BN [#187] / DFT-LDA / conventional cell volume: 11.38 Å³ / number of formula units Z: 1
Sn3IrSr [#107] / DFT (r2SCAN) / cell volume: 257.9 Å³ / number of atoms in the cell: 10
AgAcOSe [#129] / hybrid DFT (HSE06) / unit-cell volume (8 atoms): 170.8 Å³
Sc2Se3 [#62] / DFT (PBEsol) / unit cell volume (Z = 4): 406.4 Å³
SnHf3O8 [#3] / hybrid DFT (HSE06) / conventional cell volume: 145.9 Å³ / number of atoms in the cell: 12
CdMgF4 [#123] / PET-MAD-S 1.6 (machine-learned potential) / cell volume: 69.06 Å³ / number of formula units Z: 1
GaBAsSb [Pmm2] / DFT-LDA / volume of the unit cell (Z = 1): 79.23 Å³ / volume per atom: 19.81 Å³
Ba8Si3GeO16 [Pm] / DFT (r2SCAN) / volume of the unit cell (28 atoms): 454.2 Å³ / volume per atom: 16.22 Å³
Pb2Rh3Ba [#191] / AM05 / volume of the conventional unit cell (6 atoms): 128.8 Å³ / volume per atom: 21.46 Å³
Mg2Na2Si5O13 [#12] / DFT (r2SCAN) / unit cell volume (Z = 4): 1037 Å³
MoZr3Ta2C6 [#156] / DFT (PBEsol) / cell volume (12 atoms): 139.3 Å³
Ba5SrLa2Sn8 [I4/mmm] / hybrid DFT (HSE06) / cell volume: 1144 Å³ / number of formula units Z: 2 / volume per atom: 35.76 Å³
La3Cu4Ge4 [Immm] / r2SCAN+rVV10 / unit cell volume (22 atoms): 439.6 Å³ / volume per atom: 19.98 Å³
Pd5Rh4V4 [#87] / DFT (r2SCAN) / unit cell volume: 365.8 Å³ / number of atoms in the cell: 26
Ga2Ni2Si [#164] / PET-OMat-S (machine-learned potential) / cell volume V: 67.32 Å³ / number of atoms in the cell: 5
Bi2Te2Se [#11] / r2SCAN+rVV10 / unit cell volume (10 atoms): 330.3 Å³ / volume per atom: 33.03 Å³
MnLa2SiO6 [#2] / DFT (PBE) (remark: not the ground state) / unit cell volume (10 atoms): 118.6 Å³
Ti3HfSi4 [#6] / DFT-LDA / unit-cell volume: 236.5 Å³ / number of formula units Z: 2 / volume per atom: 14.78 Å³
YC3O6H3 [#160] / MACE-MPA-0 (machine-learned potential) / cell volume (hexagonal axes): 384.2 Å³ / number of atoms in the cell: 39 / volume per atom: 9.851 Å³
CsTaAsPO8 [Cm] / DFT (PBEsol) / cell volume: 416.3 Å³ / number of atoms in the cell: 24
Pd5Ca [#191] / PET-OMAD-S (machine-learned potential) / volume of the conventional unit cell: 105.0 Å³ / number of atoms in the cell: 6
V3Ta2Ge [#166] / DFT (PBEsol) / unit-cell volume (hexagonal axes): 263.5 Å³ / number of atoms in the cell: 18
ZnMgO2 [#123] / DFT (PBE) / unit cell volume: 39.63 Å³ / number of formula units Z: 1
Ag5AcRa2S6 [#12] / r2SCAN+rVV10 / volume of the conventional unit cell (Z = 2): 689.6 Å³ / volume per atom: 24.63 Å³
SmCo3B2 [P6/mmm] / DFT (r2SCAN) (remark: doubtful) / unit-cell volume (6 atoms): 65.20 Å³ / volume per atom: 10.87 Å³
Bi2Cu2YTe2O4 [#139] / r2SCAN+D3(BJ) / volume of the unit cell (Z = 2): 395.8 Å³ / volume per atom: 17.99 Å³
Mn4MoC2 [#15] / DFT (r2SCAN) / unit cell volume: 314.4 Å³ / number of atoms in the cell: 28
Sr10N4SeS3 [#1] / DFT (r2SCAN) / unit-cell volume: 459.1 Å³ / number of formula units Z: 1 / volume per atom: 25.51 Å³
Al2RuZr [#216] / PET-MAD-S 1.6 (machine-learned potential) / cell volume (Z = 4): 255.6 Å³
Ga3Ti4 [#65] / DFT (PBEsol) / unit cell volume (Z = 2): 213.6 Å³
Lu3LaS4F4 [#44] / vdW-DF-cx / unit-cell volume (24 atoms): 400.4 Å³ / volume per atom: 16.68 Å³
Sc2NiGe [P21/m] / DFT (r2SCAN) / cell volume V: 142.6 Å³ / number of atoms in the cell: 8